SevenNet-0 (machine-learned potential) gives Pt5Au3 (R-3m) a unit cell volume (hexagonal axes) of 397.3 Å³, a number of formula units Z of 3 and a volume per atom of 16.55 Å³.
PBE+D4 predicts that LiAgCl3 (R3c) has a unit cell volume (hexagonal axes, Z = 6) of 626.0 Å³.
r2SCAN+U predicts that NiIr2O5 (C2/m) has a unit cell volume of 184.8 Å³, a number of atoms in the cell of 16 and a volume per atom of 11.55 Å³.
PBEsol gives MgRu2Ge2 (I4/mmm) a unit cell volume of 167.8 Å³ and a number of formula units Z of 2.
r2SCAN predicts that TiGaSb (P4/nmm) has a unit cell volume (6 atoms) of 115.5 Å³ and a volume per atom of 19.26 Å³.
PBEsol predicts that LaCuOTe (lanthanum copper oxytelluride) (P4/nmm) has a unit cell volume (Z = 2) of 156.8 Å³.
PBE gives Li4SbVO6 (C2) a unit cell volume (Z = 2) of 232.1 Å³ and a volume per atom of 9.669 Å³.
HSE06 predicts that SrMgSi4 (P6/mmm) has a unit cell volume (Z = 1) of 116.8 Å³ and a volume per atom of 19.46 Å³.